Formula  Symmetry  Theory  Remark  Result
chalcopyrite silver aluminum selenide  I-42d  PBEsol  -  unit-cell volume (Z = 4) 384.8 Å³
MgZn4O5  P3m1  MACE-MPA-0 (machine-learned potential)  -  unit-cell volume 247.2 Å³; number of formula units Z 2
GaAl3As4  P2/m  PBE  -  unit-cell volume 151.9 Å³; number of atoms in the cell 8
MnB2 (manganese diboride)  P6/mmm  PBEsol  not the ground state  unit-cell volume 22.02 Å³; number of atoms in the cell 3
Al6 Au1 Ca1  P4/mmm  HSE06  -  unit-cell volume 158.4 Å³; number of formula units Z 1
C16H22Br6F2Sb2Sn  P-1  r²SCAN+D3(BJ)  -  unit-cell volume 689.0 Å³; number of formula units Z 1; volume per atom 14.06 Å³
Cd1 Mg3 S4  I-42m  PBEsol  -  unit-cell volume (16 atoms) 368.8 Å³; volume per atom 23.05 Å³
Ba3 Cu4 La2 O11  I4mm  r2SCAN  -  unit-cell volume (40 atoms) 574.8 Å³
Al5 Co4 Cu1  C2/m  SevenNet-l3i5 (machine-learned potential)  -  unit-cell volume (20 atoms) 239.6 Å³; volume per atom 11.98 Å³
Al1 As4 B1 In2  R3m  PET-OMAD-S (machine-learned potential)  -  unit-cell volume (hexagonal axes, Z = 3) 554.4 Å³; volume per atom 23.10 Å³
Al4 In1 P2 Sb3  R3m  r2SCAN  -  unit-cell volume (hexagonal axes) 801.4 Å³; number of formula units Z 3; volume per atom 26.71 Å³
BaPdIO6  C2  r2SCAN  -  unit-cell volume (Z = 2) 282.1 Å³